| crystal | symmetry | system | method | result |
|---|---|---|---|---|
| RuCrSb2 | Pmc21 | spins up-down-up-down | AM05 | density of states within about 0.4 eV of the Fermi level 0.756 states/eV per atom; largest spin moment on one atom 2.433 μB; energy relative to the parallel start 103.3 meV per Cr atom |
| Cd3Mg4SSe6 | Cm | - | PBEsol | computed band gap 1.52 eV |
| YGa2 | P6/mmm | - | phonons alone in r2SCAN, at 300 K | mean free path of electrons at 300 K in r2SCAN, with any correction for spin-orbit coupling 6.1 nm; phonon-limited resistivity at 300 K in r2SCAN, with any correction for spin-orbit coupling 27.73 μΩ cm |
| Sc2CsBr6 | C2/m | - | r2SCAN+rVV10 | volume 36.8 Å³ per atom |
| Heusler GaNbRu2 | Fm-3m | - | r2SCAN | net magnetic moment 0.00 μB per atom |
| Pu2O2CN2 | P-3m1 | - | r2SCAN | electrons per atom (filled shells, Pu 6d) 1.2; band centre from the valence band top (filled shells, Pu 6d) -5.35 eV; electrons per atom (filled shells, Pu 5f) 5.2; band centre from the valence band top (filled shells, Pu 5f) -0.69 eV; electrons per atom (filled shells, C 2p) 1.9; band centre from the valence band top (filled shells, C 2p) -7.12 eV |
| GaMgAg2Te4 | I-4 | - | r2SCAN+rVV10 | elastic constant (C11) 51.2 GPa; elastic constant (C12) 42.5 GPa; elastic constant (C13) 42.5 GPa; elastic constant (C33) 51.8 GPa; elastic constant (C44) 11.3 GPa; elastic constant (C66) 12.8 GPa |
| AgRbSe4 | P212121 | point defect P_Se, Wyckoff position 4a (0.14, 0.36, 0.82) | HSE06 | transition level above valence band (+1/0) 0.62 eV; transition level below conduction band (+1/0) 1.32 eV; transition level above valence band (0/-1) 1.11 eV; transition level below conduction band (0/-1) 0.84 eV |